{"formula": "Ca2Au2Pb", "sg": "P4/mbm", "xc": "DFT (PBE)", "unit cell volume (10 atoms) [Å³]": 258.3, "volume per atom [Å³]": 25.83}
{"formula": "Ag2O6SbTa", "sg": "C2/m", "xc": "r²SCAN+rVV10", "unit cell volume (Z = 2) [Å³]": 236.8}
{"formula": "CuMnP2Zn", "sg": "Cm", "xc": "r²SCAN+rVV10", "unit cell volume (30 atoms) [Å³]": 465.9}
{"formula": "Br2ClI3NbTl", "sg": "P1", "xc": "r²SCAN+rVV10", "unit-cell volume [Å³]": 285.4, "number of atoms in the cell": 8}
{"formula": "copper germanium telluride", "sg": "Imm2", "xc": "PET-OMAD-S (machine-learned potential)", "unit-cell volume (Z = 2) [Å³]": 316.6, "volume per atom [Å³]": 26.39}
{"formula": "C6Si5Sn", "sg": "P3m1", "xc": "GFN1-xTB (tight binding)", "unit cell volume (Z = 1) [Å³]": 139.1}
{"formula": "uranium dinitride", "sg": "I4_1/acd", "xc": "DFT (r2SCAN)", "unit cell volume (24 atoms) [Å³]": 292.6}
{"formula": "hcp zinc", "sg": "P6_3/mmc", "xc": "DFT (r2SCAN)", "volume of the unit cell [Å³]": 28.68, "number of atoms in the cell": 2}